Computed values

We ran r2SCAN+rVV10 on monoclinic Se2SnSr (C2/c) and found that its cell volume V (Z = 4) is 474.6 Å³ and its volume per atom is 29.66 Å³.
We ran HSE06+D3 on B1 lanthanum monoselenide and found that its conventional cell volume is 213.4 Å³ and its number of formula units Z is 4.
When tetragonal CdTe (cadmium telluride) (P42/mnm) is calculated with r2SCAN+rVV10, the conventional cell volume (Z = 4) is 291.3 Å³ and the volume per atom is 36.41 Å³.
We ran PBE on Re2SbS2 (P21/m) and found that its cell volume V is 187.5 Å³ and its number of atoms in the cell is 10.
When monoclinic As2SnV (C2/m) is calculated with r2SCAN+rVV10, the unit-cell volume is 3038 Å³, the number of atoms in the cell is 160 and the volume per atom is 18.99 Å³.
We ran PET-OMAD-S (machine-learned potential) on cubic AlCuRu (F-43m) and found that its unit cell volume (Z = 4) is 176.1 Å³.
We ran r2SCAN on Sc6O5 (C2/m) and found that its cell volume is 266.0 Å³ and its number of atoms in the cell is 22.
When tetragonal dichromium boride is calculated with HSE06, the unit-cell volume is 108.6 Å³ and the number of atoms in the cell is 12.